Calculated properties

compound & symmetry & method & remark & result & measured \\
\hline
Cd$_{2}$ZnSe$_{2}$S & No. 36 & r2SCAN+rVV10 & - & E$_{hull}$ 22 meV/atom; cohesion energy 2.92 eV atom⁻¹; density ρ 5.31 g/cm³ & - \\
K$_{2}$Pt(CN)$_{4}$I$_{2}$ & No. 14 & r2SCAN & - & E$_{hull}$ 295 meV/atom; cohesion energy 4.81 eV atom⁻¹; density ρ 3.65 g/cm³; heat of formation with spin-orbit effects included -0.235 eV atom⁻¹ & - \\
Rb2Fe4O7 & P-31m & r2SCAN+U & - & E$_{hull}$ 21 meV/atom; density ρ 5.04 g/cm³ & - \\
C6H7N3 & P21/c & r2SCAN+rVV10 & - & E$_{hull}$ 278 meV/atom; cohesion energy 4.75 eV atom⁻¹; density ρ 1.31 g/cm³ & - \\
GeKS4Y & P21 & r2SCAN+rVV10 & - & E$_{hull}$ 0.0 meV/atom; cohesion energy 4.56 eV atom⁻¹; density ρ 3.14 g/cm³ & - \\
K$_{2}$EuIO$_{6}$ & No. 225 & r2SCAN & - & E$_{hull}$ 0.0 meV/atom; cohesion energy 3.91 eV atom⁻¹; density ρ 5.21 g/cm³; heat of formation with spin-orbit effects included -1.695 eV atom⁻¹ & - \\
VOF & No. 62 & r2SCAN+U & - & E$_{hull}$ 35 meV/atom; density ρ 4.80 g/cm³ & VOF (rutile, P42/mnm): density = 4.41 g/cm³ (X-ray density, X-ray cell) \\
NaBaGaS$_{3}$ & No. 62 & r2SCAN & - & E$_{hull}$ 0.0 meV/atom; cohesion energy 4.07 eV atom⁻¹; density ρ 3.58 g/cm³ & - \\
CsBi(CO3)2 & C2/c & r2SCAN & - & E$_{hull}$ 12 meV/atom; cohesion energy 5.12 eV atom⁻¹; density ρ 4.88 g/cm³; heat of formation with spin-orbit effects included -1.542 eV atom⁻¹ & - \\
La$_{3}$Co$_{3}$Au & No. 11 & r2SCAN & - & E$_{hull}$ 117 meV/atom; cohesion energy 4.38 eV atom⁻¹; density ρ 7.80 g/cm³; heat of formation with spin-orbit effects included -0.187 eV atom⁻¹ & - \\
PbSn(PO$_{4}$)$_{2}$ & No. 14 & r2SCAN & - & E$_{hull}$ 0.0 meV/atom; cohesion energy 5.15 eV atom⁻¹; density ρ 5.38 g/cm³; heat of formation with spin-orbit effects included -2.149 eV atom⁻¹ & - \\
TlAgNpCl6 & P-31c & r2SCAN+rVV10 & - & E$_{hull}$ 27 meV/atom; cohesion energy 3.68 eV atom⁻¹; density ρ 4.54 g/cm³; heat of formation with spin-orbit effects included -1.617 eV atom⁻¹ & - \\
CaLaAlO4 & I4mm & r2SCAN & - & E$_{hull}$ 29 meV/atom; cohesion energy 6.47 eV atom⁻¹; density ρ 5.30 g/cm³ & - \\
Rb2TbSbTe4 & P2/m & r2SCAN+rVV10 & 4f levels left out & E$_{hull}$ 3 meV/atom; density ρ 5.40 g/cm³ & - \\
KCu$_{3}$Se$_{2}$ & No. 12 & r2SCAN & - & E$_{hull}$ 23 meV/atom; cohesion energy 3.45 eV atom⁻¹; density ρ 5.46 g/cm³ & - \\
C$_{19}$H$_{15}$N$_{3}$O$_{2}$ & No. 2 & r2SCAN+rVV10 & - & E$_{hull}$ 212 meV/atom; cohesion energy 5.25 eV atom⁻¹; density ρ 1.43 g/cm³ & - \\
C$_{3}$H$_{10}$NO$_{3}$P & No. 4 & r2SCAN+rVV10 & - & E$_{hull}$ 69 meV/atom; cohesion energy 4.23 eV atom⁻¹; density ρ 1.57 g/cm³ & - \\
OsOF3 & P212121 & r2SCAN & - & E$_{hull}$ 0.0 meV/atom; cohesion energy 4.47 eV atom⁻¹; density ρ 7.20 g/cm³; heat of formation with spin-orbit effects included -1.760 eV atom⁻¹ & - \\
Rb$_{2}$CeAc$_{2}$O$_{6}$ & No. 12 & r2SCAN & - & E$_{hull}$ 67 meV/atom; cohesion energy 5.66 eV atom⁻¹; density ρ 5.85 g/cm³; heat of formation with spin-orbit effects included -2.969 eV atom⁻¹ & - \\
Na$_{2}$Cd$_{3}$Br$_{8}$ & No. 12 & r2SCAN+rVV10 & - & E$_{hull}$ 30 meV/atom; cohesion energy 2.64 eV atom⁻¹; density ρ 4.53 g/cm³ & - \\
Ba$_{2}$LaBiO$_{6}$ & No. 225 & r2SCAN & - & E$_{hull}$ 29 meV/atom; cohesion energy 5.30 eV atom⁻¹; density ρ 6.90 g/cm³; heat of formation with spin-orbit effects included -2.524 eV atom⁻¹ & - \\
PaOBr & No. 12 & r2SCAN+rVV10 & - & E$_{hull}$ 11 meV/atom; cohesion energy 6.39 eV atom⁻¹; density ρ 8.16 g/cm³; heat of formation with spin-orbit effects included -2.658 eV atom⁻¹ & - \\
PtS2 & Pnma & r2SCAN & - & E$_{hull}$ 86 meV/atom; cohesion energy 4.23 eV atom⁻¹; density ρ 7.69 g/cm³; heat of formation with spin-orbit effects included -0.367 eV atom⁻¹ & PtS2 (P-3m1): cohesive energy = 4.25 eV per atom (heats of formation), formation enthalpy = -26.4 kcal/mol, or -0.382 eV/atom (298 K); PtS2 (hexagonal, P-3m1): density = 7.85 g/cm³ (298 K) \\
ScIn$_{4}$Cl$_{7}$ & No. 12 & r2SCAN+rVV10 & - & E$_{hull}$ 32 meV/atom; cohesion energy 3.48 eV atom⁻¹; density ρ 3.65 g/cm³ & - \\
CuNiSnO$_{4}$ & No. 74 & r2SCAN+U & - & E$_{hull}$ 102 meV/atom; density ρ 6.36 g/cm³; heat of formation with spin-orbit effects included -1.332 eV atom⁻¹ & - \\
C$_{12}$H$_{14}$Cl$_{4}$N$_{4}$O$_{2}$Pt & No. 2 & r2SCAN+rVV10 & - & E$_{hull}$ 199 meV/atom; cohesion energy 4.69 eV atom⁻¹; density ρ 2.43 g/cm³; heat of formation with spin-orbit effects included -0.328 eV atom⁻¹ & - \\
Cs$_{3}$SrNi$_{2}$F$_{9}$ & No. 164 & r2SCAN+U & - & E$_{hull}$ 32 meV/atom; density ρ 5.19 g/cm³ & - \\
K$_{3}$SnCl$_{6}$ & No. 148 & r2SCAN+rVV10 & - & E$_{hull}$ 49 meV/atom; cohesion energy 3.27 eV atom⁻¹; density ρ 2.46 g/cm³; heat of formation with spin-orbit effects included -1.861 eV atom⁻¹ & - \\
HgSb$_{2}$S$_{4}$ & No. 12 & r2SCAN+rVV10 & - & E$_{hull}$ 2 meV/atom; cohesion energy 2.96 eV atom⁻¹; density ρ 5.44 g/cm³; heat of formation with spin-orbit effects included -0.290 eV atom⁻¹ & - \\
CsGa3S5 & P21/c & r2SCAN+rVV10 & - & E$_{hull}$ 0.0 meV/atom; cohesion energy 3.86 eV atom⁻¹; density ρ 3.57 g/cm³ & - \\
InRuSbO$_{6}$ & No. 102 & r2SCAN & - & E$_{hull}$ 45 meV/atom; cohesion energy 4.64 eV atom⁻¹; density ρ 6.84 g/cm³; heat of formation with spin-orbit effects included -1.497 eV atom⁻¹ & - \\
Mg$_{8}$Sn$_{3}$Si & No. 221 & r2SCAN & - & E$_{hull}$ 14 meV/atom; cohesion energy 2.58 eV atom⁻¹; density ρ 3.26 g/cm³; heat of formation with spin-orbit effects included -0.233 eV atom⁻¹ & - \\